According to DFT (r2SCAN), Al8Zn3La3 [No. 71] has an electrons per atom (filled shells, Al 3p) of 2.3 and a band centre from the Fermi level (filled shells, Al 3p) of -3.06 eV.
According to r2SCAN+U+rVV10, CoK2Br5 [No. 107] has an electrons per atom (filled shells, K 3p) of 6.0, a band centre from the valence band top (filled shells, K 3p) of -12.71 eV, an electrons per atom (filled shells, Co 3d) of 7.3, a band centre from the valence band top (filled shells, Co 3d) of -3.69 eV, an electrons per atom (filled shells, Br 4p) of 5.5 and a band centre from the valence band top (filled shells, Br 4p) of -1.91 eV.
According to DFT (r2SCAN), CaGa3B4O12 [No. 155] has an electrons per atom (filled shells, O 2p) of 4.9 and a band centre from the Fermi level (filled shells, O 2p) of -2.79 eV.
At the DFT (r2SCAN) level, AgPdY [No. 107] shows an electrons per atom (filled shells, Y 4d) of 2.1, a band centre from the Fermi level (filled shells, Y 4d) of -2.19 eV, an electrons per atom (filled shells, Pd 4d) of 9.4, a band centre from the Fermi level (filled shells, Pd 4d) of -2.73 eV, an electrons per atom (filled shells, Ag 4d) of 9.8 and a band centre from the Fermi level (filled shells, Ag 4d) of -5.10 eV.
At the DFT (r2SCAN) level, YbLiRb2F6 [No. 225] shows an electrons per atom (filled shells, Rb 4p) of 5.9, a band centre from the valence band top (filled shells, Rb 4p) of -8.57 eV, an electrons per atom (filled shells, Yb 5d) of 1.1, a band centre from the valence band top (filled shells, Yb 5d) of -3.59 eV, an electrons per atom (filled shells, Yb 4f) of 13 and a band centre from the valence band top (filled shells, Yb 4f) of -1.10 eV.
At the DFT (r2SCAN) level, TiV8 [I4/mmm] shows an electrons per atom (filled shells, Ti 3d) of 3.0, a band centre from the Fermi level (filled shells, Ti 3d) of -1.52 eV, an electrons per atom (filled shells, V 3d) of 4.0 and a band centre from the Fermi level (filled shells, V 3d) of -1.52 eV.
At the r2SCAN+U level, UIn3I7 [No. 1] shows an electrons per atom (filled shells, In 5s) of 1.9, a band centre from the valence band top (filled shells, In 5s) of -2.81 eV, an electrons per atom (filled shells, In 5p) of 1.0, an electrons per atom (filled shells, U 6d) of 2.3, an electrons per atom (filled shells, U 5f) of 2.8 and a band centre from the valence band top (filled shells, U 5f) of -1.46 eV.
According to DFT (r2SCAN), SrCuIn2 [Cmcm] has an electrons per atom (filled shells, Cu 3d) of 9.8, a band centre from the Fermi level (filled shells, Cu 3d) of -3.21 eV, an electrons per atom (filled shells, In 5s) of 1.3, a band centre from the Fermi level (filled shells, In 5s) of -5.47 eV, an electrons per atom (filled shells, In 5p) of 2.5 and a band centre from the Fermi level (filled shells, In 5p) of -2.48 eV.
According to r2SCAN+rVV10, Rb6OBr4 [No. 167] has an electrons per atom (filled shells, Rb 4p) of 6.0, a band centre from the valence band top (filled shells, Rb 4p) of -11.26 eV, an electrons per atom (filled shells, O 2p) of 5.5, a band centre from the valence band top (filled shells, O 2p) of -0.06 eV, an electrons per atom (filled shells, Br 4p) of 5.8 and a band centre from the valence band top (filled shells, Br 4p) of -3.29 eV.
At the DFT (r2SCAN) level, HfWCr4 [F-43m] shows an electrons per atom (filled shells, Hf 5d) of 3.0, a band centre from the Fermi level (filled shells, Hf 5d) of -2.53 eV, an electrons per atom (filled shells, W 5d) of 4.9, a band centre from the Fermi level (filled shells, W 5d) of -2.58 eV, an electrons per atom (filled shells, Cr 3d) of 5.2 and a band centre from the Fermi level (filled shells, Cr 3d) of -2.20 eV.
According to r2SCAN+rVV10, ZrSrNa2Cl8 [No. 10] has an electrons per atom (filled shells, Zr 4d) of 2.3, an electrons per atom (filled shells, Cl 3p) of 5.6 and a band centre from the valence band top (filled shells, Cl 3p) of -1.80 eV.
At the DFT (r2SCAN) level, Zr2BiP [P63/mmc] shows an electrons per atom (filled shells, Zr 4d) of 3.2, a band centre from the Fermi level (filled shells, Zr 4d) of -2.53 eV, an electrons per atom (filled shells, Bi 6s) of 1.6, a band centre from the Fermi level (filled shells, Bi 6s) of -11.07 eV, an electrons per atom (filled shells, Bi 6p) of 3.6 and a band centre from the Fermi level (filled shells, Bi 6p) of -2.66 eV.
According to DFT (r2SCAN), Zr6P2N [No. 12] has an electrons per atom (filled shells, Zr 4d) of 3.0, a band centre from the Fermi level (filled shells, Zr 4d) of -2.04 eV, an electrons per atom (filled shells, P 3p) of 3.7, a band centre from the Fermi level (filled shells, P 3p) of -4.06 eV, an electrons per atom (filled shells, N 2p) of 4.1 and a band centre from the Fermi level (filled shells, N 2p) of -4.86 eV.
According to r2SCAN+rVV10, ZnY3S [No. 62] has an electrons per atom (filled shells, Y 4d) of 2.2, a band centre from the Fermi level (filled shells, Y 4d) of -1.82 eV, an electrons per atom (filled shells, Zn 3d) of 9.9, a band centre from the Fermi level (filled shells, Zn 3d) of -7.02 eV, an electrons per atom (filled shells, S 3p) of 4.6 and a band centre from the Fermi level (filled shells, S 3p) of -5.15 eV.
At the DFT (r2SCAN) level, BiY2CaO6 [No. 146] shows an electrons per atom (filled shells, O 2p) of 5.0 and a band centre from the valence band top (filled shells, O 2p) of -2.51 eV.
According to DFT (r2SCAN), VTa6Ti2 [No. 12] has an electrons per atom (filled shells, Ti 3d) of 2.8, a band centre from the Fermi level (filled shells, Ti 3d) of -1.26 eV, an electrons per atom (filled shells, Ta 5d) of 4.1, a band centre from the Fermi level (filled shells, Ta 5d) of -1.71 eV, an electrons per atom (filled shells, V 3d) of 3.8 and a band centre from the Fermi level (filled shells, V 3d) of -1.48 eV.
According to r2SCAN+rVV10, C10H8N2O8 [No. 14] has an electrons per atom (filled shells, C 2p) of 2.4, a band centre from the valence band top (filled shells, C 2p) of -5.23 eV, an electrons per atom (filled shells, H 1s) of 0.4, a band centre from the valence band top (filled shells, H 1s) of -6.68 eV, an electrons per atom (filled shells, O 2p) of 4.7 and a band centre from the valence band top (filled shells, O 2p) of -3.62 eV.
At the DFT (r2SCAN) level, Co4As3S5 [No. 146] shows an electrons per atom (filled shells, Co 3d) of 7.8, a band centre from the Fermi level (filled shells, Co 3d) of -2.40 eV, an electrons per atom (filled shells, As 4s) of 1.7, a band centre from the Fermi level (filled shells, As 4s) of -11.40 eV, an electrons per atom (filled shells, As 4p) of 3.3 and a band centre from the Fermi level (filled shells, As 4p) of -4.27 eV.
At the r2SCAN+U level, Mn4Be3Si3O12S [No. 218] shows an electrons per atom (filled shells, Mn 3d) of 5.2, a band centre from the valence band top (filled shells, Mn 3d) of -2.05 eV, an electrons per atom (filled shells, Si 3p) of 0.9, a band centre from the valence band top (filled shells, Si 3p) of -5.06 eV, an electrons per atom (filled shells, O 2p) of 5.2 and a band centre from the valence band top (filled shells, O 2p) of -3.61 eV.
According to DFT (r2SCAN), Sn3Au8Sr2Ba [No. 12] has an electrons per atom (filled shells, Sn 5p) of 3.1 and a band centre from the Fermi level (filled shells, Sn 5p) of -3.18 eV.
At the DFT (r2SCAN) level, Zn2Cu7Sc3 [No. 166] shows an electrons per atom (filled shells, Sc 3d) of 1.9, a band centre from the Fermi level (filled shells, Sc 3d) of -1.97 eV, an electrons per atom (filled shells, Cu 3d) of 9.7, a band centre from the Fermi level (filled shells, Cu 3d) of -3.33 eV, an electrons per atom (filled shells, Zn 3d) of 10 and a band centre from the Fermi level (filled shells, Zn 3d) of -7.61 eV.
According to DFT (r2SCAN), CrFe14Ge [Cmmm] has an electrons per atom (filled shells, Cr 3d) of 5.0, a band centre from the Fermi level (filled shells, Cr 3d) of -3.13 eV, an electrons per atom (filled shells, Fe 3d) of 6.8, a band centre from the Fermi level (filled shells, Fe 3d) of -2.54 eV, an electrons per atom (filled shells, Ge 4s) of 1.5 and a band centre from the Fermi level (filled shells, Ge 4s) of -10.03 eV.
According to DFT (r2SCAN), TiSr4N4 [No. 2] has an electrons per atom (filled shells, Ti 3d) of 2.5, a band centre from the valence band top (filled shells, Ti 3d) of -1.77 eV, an electrons per atom (filled shells, N 2p) of 4.6 and a band centre from the valence band top (filled shells, N 2p) of -1.34 eV.
According to r2SCAN+rVV10, In3ScY2Te6 [No. 12] has an electrons per atom (filled shells, Te 5s) of 1.7, a band centre from the Fermi level (filled shells, Te 5s) of -12.03 eV, an electrons per atom (filled shells, Te 5p) of 4.6 and a band centre from the Fermi level (filled shells, Te 5p) of -3.58 eV.
At the r2SCAN+rVV10 level, C6H4N4O3Zn [No. 14] shows an electrons per atom (filled shells, Zn 3d) of 9.9, a band centre from the valence band top (filled shells, Zn 3d) of -4.41 eV, an electrons per atom (filled shells, C 2p) of 2.7, a band centre from the valence band top (filled shells, C 2p) of -5.13 eV, an electrons per atom (filled shells, O 2p) of 4.8 and a band centre from the valence band top (filled shells, O 2p) of -3.03 eV.
According to r2SCAN+U, FeU3P6O24 [No. 146] has an electrons per atom (filled shells, P 3p) of 1.0, a band centre from the valence band top (filled shells, P 3p) of -5.14 eV, an electrons per atom (filled shells, O 2p) of 4.9 and a band centre from the valence band top (filled shells, O 2p) of -2.92 eV.
According to r2SCAN+U, Ag2Mn2Fe(PO4)3 [C2] has an electrons per atom (filled shells, Ag 4d) of 9.9, a band centre from the valence band top (filled shells, Ag 4d) of -2.02 eV, an electrons per atom (filled shells, Mn 3d) of 5.2, a band centre from the valence band top (filled shells, Mn 3d) of -2.47 eV, an electrons per atom (filled shells, Fe 3d) of 5.6 and a band centre from the valence band top (filled shells, Fe 3d) of -7.31 eV.
At the DFT (r2SCAN) level, Y5Co5Ga [Cmcm] shows an electrons per atom (filled shells, Y 4d) of 2.1, a band centre from the Fermi level (filled shells, Y 4d) of -1.95 eV, an electrons per atom (filled shells, Co 3d) of 7.8, a band centre from the Fermi level (filled shells, Co 3d) of -2.17 eV, an electrons per atom (filled shells, Ga 4s) of 1.2 and a band centre from the Fermi level (filled shells, Ga 4s) of -6.98 eV.
At the r2SCAN+U level, Fe2ZnAc3O9 [No. 164] shows an electrons per atom (filled shells, Ac 5f) of 0.4, a band centre from the Fermi level (filled shells, Ac 5f) of -3.47 eV, an electrons per atom (filled shells, O 2p) of 4.9 and a band centre from the Fermi level (filled shells, O 2p) of -3.30 eV.
At the r2SCAN+U level, alpha-BaV2P4O14 shows an electrons per atom (filled shells, Ba 5p) of 6.0, a band centre from the valence band top (filled shells, Ba 5p) of -12.14 eV, an electrons per atom (filled shells, V 3d) of 3.0, a band centre from the valence band top (filled shells, V 3d) of -2.29 eV, an electrons per atom (filled shells, P 3p) of 1.1 and a band centre from the valence band top (filled shells, P 3p) of -6.82 eV.
According to DFT (r2SCAN), Y4La5Ca [No. 123] has an electrons per atom (filled shells, La 5d) of 2.5, a band centre from the Fermi level (filled shells, La 5d) of -0.91 eV, an electrons per atom (filled shells, La 4f) of 0.1, a band centre from the Fermi level (filled shells, La 4f) of -0.57 eV, an electrons per atom (filled shells, Y 4d) of 1.8 and a band centre from the Fermi level (filled shells, Y 4d) of -0.82 eV.
At the DFT (r2SCAN) level, cristobalite-type boron arsenate shows an electrons per atom (filled shells, O 2p) of 4.9 and a band centre from the valence band top (filled shells, O 2p) of -2.42 eV.